Calculated properties

At the r2SCAN level, Ga1 Ge2 Sc1 (I4/mmm) shows an average partial charge on scandium by Bader partitioning of 1.44 e, an average partial charge on gallium by Bader partitioning of -0.21 e and an average partial charge on germanium by Bader partitioning of -0.62 e.

At the r2SCAN level, H5 Na2 O6 Sb1 (P-1) shows an average partial charge on sodium by Bader partitioning of 0.89 e, an average partial charge on antimony by Bader partitioning of 3.07 e, an average partial charge on oxygen by Bader partitioning of -1.33 e and an average partial charge on hydrogen by Bader partitioning of 0.62 e.

According to r2SCAN, In1 Pd12 Pt3 (P4/mmm) has an average partial charge on palladium by Bader partitioning of -0.02 e, an average partial charge on platinum by Bader partitioning of -0.23 e and an average partial charge on indium by Bader partitioning of 0.87 e.

According to r2SCAN+rVV10, Ba1 Ge1 Se3 (Cmce) has an average partial charge on barium by Bader partitioning of 1.48 e, an average partial charge on germanium by Bader partitioning of 1.02 e and an average partial charge on selenium by Bader partitioning of -0.83 e.

According to r2SCAN+rVV10, SrRu4Bi12 (Im-3) has an average partial charge on strontium by Bader partitioning of 1.40 e, an average partial charge on ruthenium by Bader partitioning of -0.48 e and an average partial charge on bismuth by Bader partitioning of 0.04 e.

According to r2SCAN+rVV10, Cs2 Cu1 Nb1 S4 (Fddd) has an average partial charge on cesium by Bader partitioning of 0.83 e, an average partial charge on copper by Bader partitioning of 0.48 e, an average partial charge on niobium by Bader partitioning of 1.85 e and an average partial charge on sulfur by Bader partitioning of -0.99 e.

According to r2SCAN+rVV10, C₁₈H₁₆FeNO₃Re (P-1) has an average partial charge on nitrogen by Bader partitioning of -1.35 e, an average partial charge on rhenium by Bader partitioning of 2.72 e, an average partial charge on iron by Bader partitioning of 0.83 e and an average partial charge on oxygen by Bader partitioning of -0.87 e.

At the r2SCAN level, Ni2 Sb1 Sn1 Zr2 (I-42d) shows an average partial charge on zirconium by Bader partitioning of 1.53 e, an average partial charge on nickel by Bader partitioning of -0.97 e, an average partial charge on tin by Bader partitioning of -0.47 e and an average partial charge on antimony by Bader partitioning of -0.65 e.

According to r2SCAN, Y3AlSi2 (Pnma) has an average partial charge on yttrium by Bader partitioning of 1.49 e, an average partial charge on aluminum by Bader partitioning of 0.52 e and an average partial charge on silicon by Bader partitioning of -2.50 e.

At the r2SCAN+U level, F7 Mn1 Rb1 Zr1 (Cmcm) shows an average partial charge on rubidium by Bader partitioning of 0.93 e, an average partial charge on manganese by Bader partitioning of 1.69 e, an average partial charge on zirconium by Bader partitioning of 2.88 e and an average partial charge on fluorine by Bader partitioning of -0.79 e.

According to r2SCAN+rVV10, Ag2 Ga12 Te19 (P1) has an average partial charge on silver by Bader partitioning of 0.23 e, an average partial charge on gallium by Bader partitioning of 0.68 e and an average partial charge on tellurium by Bader partitioning of -0.45 e.

At the r2SCAN level, La3 Ni1 Zn1 (C2/m) shows an average partial charge on lanthanum by Bader partitioning of 0.88 e, an average partial charge on nickel by Bader partitioning of -1.42 e and an average partial charge on zinc by Bader partitioning of -1.21 e.

According to r2SCAN, Pb4 Ti6 Zr1 (R-3m) has an average partial charge on zirconium by Bader partitioning of 1.32 e, an average partial charge on titanium by Bader partitioning of 0.81 e and an average partial charge on lead by Bader partitioning of -1.54 e.

At the r2SCAN level, Sc3Zr2N4 (R-3m) shows an average partial charge on scandium by Bader partitioning of 1.51 e, an average partial charge on zirconium by Bader partitioning of 2.00 e and an average partial charge on nitrogen by Bader partitioning of -1.98 e.

According to r2SCAN, Al1 Co2 Mn1 (P4/mmm) has an average partial charge on cobalt by Bader partitioning of -1.21 e, an average partial charge on manganese by Bader partitioning of 0.44 e and an average partial charge on aluminum by Bader partitioning of 1.98 e.

At the r2SCAN level, Na3NpO4(OH)2 (Fdd2) shows an average partial charge on sodium by Bader partitioning of 0.89 e, an average partial charge on neptunium by Bader partitioning of 2.93 e, an average partial charge on oxygen by Bader partitioning of -1.13 e and an average partial charge on hydrogen by Bader partitioning of 0.58 e.